compound  symmetry  functional  result
La2Ni5Ga4  Fmmm  DFT (r2SCAN)  energy above hull 39 meV/atom; cohesive energy 4.36 eV/atom; states at Fermi level 0.64 per eV per atom; unenhanced Sommerfeld coefficient 16.5 mJ/(mol K²); density 7.64 g/cm³
MnSc₆Sb₂  P6̄2m  DFT (r2SCAN)  energy above hull 0.0 meV/atom; cohesive energy 4.25 eV/atom; states at Fermi level 0.47 per eV per atom; unenhanced Sommerfeld coefficient 9.99 mJ/(mol K²); density 4.59 g/cm³; formation energy with spin-orbit coupling -0.644 eV/atom
Sn₃RhCa₃  C2/m  DFT (r2SCAN)  energy above hull 2 meV/atom; cohesive energy 3.82 eV/atom; states at Fermi level 0.45 per eV per atom; unenhanced Sommerfeld coefficient 7.42 mJ/(mol K²); density 5.13 g/cm³; formation energy with spin-orbit coupling -0.749 eV/atom
Nb₄C₃As  P6₃/mmc  DFT (r2SCAN)  energy above hull 22 meV/atom; cohesive energy 7.11 eV/atom; states at Fermi level 0.24 per eV per atom; unenhanced Sommerfeld coefficient 4.48 mJ/(mol K²); density 7.87 g/cm³
Zr3Mn3Ge2Si  P-62m  DFT (r2SCAN)  energy above hull 0.0 meV/atom; cohesive energy 5.09 eV/atom; states at Fermi level 0.40 per eV per atom; unenhanced Sommerfeld coefficient 8.55 mJ/(mol K²); density 6.73 g/cm³
Ta8Pd  I4/mmm  DFT (r2SCAN)  energy above hull 0.0 meV/atom; cohesive energy 7.62 eV/atom; states at Fermi level 0.67 per eV per atom; unenhanced Sommerfeld coefficient 14.22 mJ/(mol K²); density 16.26 g/cm³; formation energy with spin-orbit coupling -0.096 eV/atom
Y2Ir4AlSi3  P-4m2  DFT (r2SCAN)  energy above hull 4 meV/atom; cohesive energy 6.57 eV/atom; states at Fermi level 0.58 per eV per atom; unenhanced Sommerfeld coefficient 13.7 mJ/(mol K²); density 10.46 g/cm³; formation energy with spin-orbit coupling -1.124 eV/atom
Zr2RuSi2  P4/mbm  DFT (r2SCAN)  energy above hull 30 meV/atom; cohesive energy 6.36 eV/atom; states at Fermi level 0.32 per eV per atom; unenhanced Sommerfeld coefficient 3.80 mJ/(mol K²); density 6.78 g/cm³
Sc3CuGa5  P-62m  DFT (r2SCAN)  energy above hull 0.0 meV/atom; cohesive energy 3.98 eV/atom; states at Fermi level 0.47 per eV per atom; unenhanced Sommerfeld coefficient 9.99 mJ/(mol K²); density 5.94 g/cm³
Ni₉Mg₂Ca  R3̄m  DFT (r2SCAN)  energy above hull 0.0 meV/atom; cohesive energy 4.07 eV/atom; states at Fermi level 0.75 per eV per atom; unenhanced Sommerfeld coefficient 21.1 mJ/(mol K²); density 6.54 g/cm³
PtCoAsO₆  P3̄1c  r2SCAN+U  energy above hull 41 meV/atom; states at Fermi level 0.35 per eV per atom; unenhanced Sommerfeld coefficient 7.38 mJ/(mol K²); density 7.60 g/cm³; formation energy with spin-orbit coupling -1.100 eV/atom
Re₂Yb₅O₁₂  C2/m  DFT (r2SCAN)  energy above hull 0.0 meV/atom; cohesive energy 6.04 eV/atom; states at Fermi level 0.56 per eV per atom; unenhanced Sommerfeld coefficient 24.9 mJ/(mol K²); density 9.81 g/cm³; formation energy with spin-orbit coupling -2.945 eV/atom
In₂Pt₅Pd₅  C2/m  DFT (r2SCAN)  energy above hull 21 meV/atom; cohesive energy 4.80 eV/atom; states at Fermi level 0.84 per eV per atom; unenhanced Sommerfeld coefficient 23.8 mJ/(mol K²); density 15.3 g/cm³; formation energy with spin-orbit coupling -0.314 eV/atom
Rh₆BaSi₄  P6̄m2  DFT (r2SCAN)  energy above hull 35 meV/atom; cohesive energy 5.68 eV/atom; states at Fermi level 0.32 per eV per atom; unenhanced Sommerfeld coefficient 8.2 mJ/(mol K²); density 8.67 g/cm³
Ir₂NiV  P4/mmm  DFT (r2SCAN)  energy above hull 38 meV/atom; cohesive energy 6.30 eV/atom; states at Fermi level 0.87 per eV per atom; unenhanced Sommerfeld coefficient 8.24 mJ/(mol K²); density 15.84 g/cm³; formation energy with spin-orbit coupling -0.409 eV/atom
UCuCsTe₄  P2₁/m  r2SCAN+rVV10  energy above hull 48 meV/atom; cohesive energy 3.78 eV/atom; states at Fermi level 0.16 per eV per atom; unenhanced Sommerfeld coefficient 2.59 mJ/(mol K²); density 6.73 g/cm³; formation energy with spin-orbit coupling -0.789 eV/atom
LaYPd  P21/c  DFT (r2SCAN)  energy above hull 44 meV/atom; cohesive energy 4.62 eV/atom; states at Fermi level 0.94 per eV per atom; unenhanced Sommerfeld coefficient 6.63 mJ/(mol K²); density 6.48 g/cm³
Al₂Au₄Zr₃  C2/m  DFT (r2SCAN)  energy above hull 27 meV/atom; cohesive energy 4.86 eV/atom; states at Fermi level 0.45 per eV per atom; unenhanced Sommerfeld coefficient 9.45 mJ/(mol K²); density 11.27 g/cm³; formation energy with spin-orbit coupling -0.682 eV/atom
Y4TiIr5  P4/mmm  DFT (r2SCAN)  energy above hull 90 meV/atom; cohesive energy 6.52 eV/atom; states at Fermi level 0.36 per eV per atom; unenhanced Sommerfeld coefficient 8.5 mJ/(mol K²); density 12.03 g/cm³; formation energy with spin-orbit coupling -0.823 eV/atom
InBa₃O  Pm3̄m  r2SCAN+rVV10  energy above hull 0.0 meV/atom; cohesive energy 3.87 eV/atom; states at Fermi level 0.69 per eV per atom; unenhanced Sommerfeld coefficient 8.20 mJ/(mol K²); density 5.49 g/cm³
AgPd₃S  Pma2  DFT (r2SCAN)  energy above hull 65 meV/atom; cohesive energy 3.80 eV/atom; states at Fermi level 0.47 per eV per atom; unenhanced Sommerfeld coefficient 5.55 mJ/(mol K²); density 8.71 g/cm³
Zn₂AuBa₂  C2/m  DFT (r2SCAN)  energy above hull 39 meV/atom; cohesive energy 2.50 eV/atom; states at Fermi level 0.72 per eV per atom; unenhanced Sommerfeld coefficient 8.45 mJ/(mol K²); density 6.47 g/cm³; formation energy with spin-orbit coupling -0.422 eV/atom
Zn₃CuSc₂  Pmm2  DFT (r2SCAN)  energy above hull 14 meV/atom; cohesive energy 3.09 eV/atom; states at Fermi level 0.50 per eV per atom; unenhanced Sommerfeld coefficient 7.14 mJ/(mol K²); density 5.81 g/cm³
LaPTe  Pnma  r2SCAN+rVV10  energy above hull 55 meV/atom; cohesive energy 4.86 eV/atom; states at Fermi level 0.06 per eV per atom; unenhanced Sommerfeld coefficient 0.42 mJ/(mol K²); density 6.03 g/cm³; formation energy with spin-orbit coupling -1.431 eV/atom